HSE06 predicts that the cubic copper(I) iodide (110)/cubic cadmium sulfide (110) heterojunction (remark: not checked against measurements) has a hole barrier from CuI into CdS of 1.35 eV and an electron barrier from CdS into CuI of 1.79 eV.
r2SCAN+rVV10 with HSE06 band edges predicts that the Ga$_{4}$GeO$_{8}$(001)/cubic carbon(110) heterojunction has a hole barrier from Ga$_{4}$GeO$_{8}$ into C of -1.58 eV and an electron barrier from C into Ga$_{4}$GeO$_{8}$ of -2.64 eV.
r2SCAN+rVV10 with HSE06 band edges gives the indium phosphate (011)/lead telluride (100) heterojunction a hole barrier from InPO$_{4}$ into PbTe of -3.13 eV.
r2SCAN+rVV10 with HSE06 band edges gives the MgAs$_{4}$(103)/cubic zinc sulfide (110) heterojunction a hole barrier from MgAs$_{4}$ into ZnS of 1.58 eV and an electron barrier from ZnS into MgAs$_{4}$ of -0.424 eV.
r2SCAN+rVV10 with HSE06 band edges gives P4/nmm ThOSe(001) on P-4m2 InGaP2(001) [zincblende (100)] a hole barrier from ThOSe into InGaP$_{2}$ of -0.915 eV and an electron barrier from InGaP$_{2}$ into ThOSe of -1.38 eV.
r2SCAN+rVV10 with HSE06 band edges gives P63/mmc LiO(0001) on R3m KNO3(11-20) a hole barrier from LiO into KNO$_{3}$ of 2.47 eV and an electron barrier from KNO$_{3}$ into LiO of 1.78 eV.
r2SCAN+rVV10 with HSE06 band edges predicts that the cubic carbon(110)/TaRuSb(110) heterojunction has a hole barrier from C into TaRuSb of 0.135 eV and an electron barrier from TaRuSb into C of 4.19 eV.
r2SCAN+rVV10 with HSE06 band edges predicts that the triclinic HZO(001) [baddeleyite (001)]/chromia(01$\bar{1}$2) heterojunction has a hole barrier from HfZrO$_{4}$ into Cr$_{2}$O$_{3}$ of -1.46 eV and an electron barrier from Cr$_{2}$O$_{3}$ into HfZrO$_{4}$ of -0.64 eV.
r2SCAN+rVV10 with HSE06 band edges predicts that F-43m InP(110) on R-3m B6As(10-11) has a hole barrier from InP into B$_{6}$As of 0.646 eV and an electron barrier from B$_{6}$As into InP of -1.36 eV.
r2SCAN+rVV10 with HSE06 band edges predicts that the magnesium stannide (110)/rubidium bromide (110) heterojunction has a hole barrier from Mg$_{2}$Sn into RbBr of 4.56 eV and an electron barrier from RbBr into Mg$_{2}$Sn of -0.761 eV.
r2SCAN+rVV10 with HSE06 band edges predicts that the MgPdF$_{6}$(01$\bar{1}$2)/SrSi$_{6}$N$_{8}$(010) heterojunction has a hole barrier from MgPdF$_{6}$ into SrSi$_{6}$N$_{8}$ of -2.86 eV and an electron barrier from SrSi$_{6}$N$_{8}$ into MgPdF$_{6}$ of -3.06 eV.
r2SCAN+rVV10 with HSE06 band edges gives the Ba$_{4}$As$_{2}$O(101)/Mg$_{4}$Ta$_{2}$O$_{9}$(0001) heterojunction a hole barrier from Ba$_{4}$As$_{2}$O into Mg$_{4}$Ta$_{2}$O$_{9}$ of 3.71 eV and an electron barrier from Mg$_{4}$Ta$_{2}$O$_{9}$ into Ba$_{4}$As$_{2}$O of -1.04 eV.
r2SCAN+rVV10 with HSE06 band edges predicts that the sodium bromide (110)/calcium zirconate (001) heterojunction has a hole barrier from NaBr into CaZrO$_{3}$ of -0.465 eV and an electron barrier from CaZrO$_{3}$ into NaBr of -0.760 eV.
r2SCAN+rVV10 with HSE06 band edges predicts that the ferroelectric orthorhombic hafnium oxide (110)/silica(100) [I$\bar{4}$2d] heterojunction, lattice match 2 has a hole barrier from HfO$_{2}$ into SiO$_{2}$ of -0.0724 eV and an electron barrier from SiO$_{2}$ into HfO$_{2}$ of -1.86 eV.
r2SCAN+rVV10 with HSE06 band edges predicts that the Sr$_{3}$SiO(100)/AlGaAs$_{2}$(100) [zincblende (110)] heterojunction has a hole barrier from Sr$_{3}$SiO into AlGaAs$_{2}$ of 1.42 eV and an electron barrier from AlGaAs$_{2}$ into Sr$_{3}$SiO of 0.354 eV.
r2SCAN+rVV10 with HSE06 band edges predicts that the calcium oxide (100)/ScAlN$_{2}$(010) [wurtzite (10-10)] heterojunction has a hole barrier from CaO into ScAlN$_{2}$ of -1.39 eV and an electron barrier from ScAlN$_{2}$ into CaO of -0.292 eV.